Calculations on the strontium gold rhodium oxide Sr₂AuRhO₆ [No. 12] with PBEsol+U yield a static dielectric constant κ of 18.1. Calculations on MgSb₂O₂(PO₄)₂ [No. 1] with r²SCAN shifted to the HSE06 gap yield a lowest photon energy with direct absorption coefficient α_dir ≥ 1 μm⁻¹ of 4.06 eV, a computed onset energy in excess of the band gap E_g of 0.16 eV, a lowest photon energy with direct absorption coefficient α_dir ≥ 10 μm⁻¹ of 4.22 eV, an α_dir(589 nm) of 0.00 per μm and a theoretical maximum power conversion efficiency of a 0.5 μm thick solar cell from direct absorption of 0.0 %. Calculations on the potassium sodium indium oxide K₃Na₂InO₄ [No. 14] with r²SCAN shifted to the HSE06 gap yield a static refractive index n(0) of 1.69, an electronic part of the relative permittivity (ε_el) of 2.86, a real part of the complex refractive index at 589 nm of 1.74, a static electronic birefringence of 0.011, a birefringence Δn at 589 nm of 0.012 and a V_d of 20. With r2SCAN, we obtain for SrMgGa2Al2 [P-3m1] an E_f of -0.28 eV/atom. With r2SCAN, we obtain for the lithium thallium neptunium sulfide LiTlNpS₃ [No. 63] an electron m* (∥ c) of 1.6 m₀ and an electron m* (∥ a) of 3.7 m₀. With r²SCAN+DMFT at 600 K with a fixed double counting, we obtain for intermetallic Co₂PdZn₂ [No. 123] a minimum of the magnetic-ion character at the VBM and at the CBM (DMFT, 0 if gapless or if the gap is set by a wide band) of 0.00 %. With GW (G₀W₀@HSE06), we obtain for Hg₂Be₂SSe₃ [No. 156] (fixed Cd₂Be₂SSe₃ cell) a computed bandgap of 1.21 eV. Calculations on C₁₃H₁₉NO [No. 9] with r²SCAN+rVV10 yield a hole effective mass at 12° from [10−1] of 4.5 m₀, an effective mass of holes at 22° to the ab-plane normal of 12 m₀ and a hole eff. mass (b direction) of 32 m₀.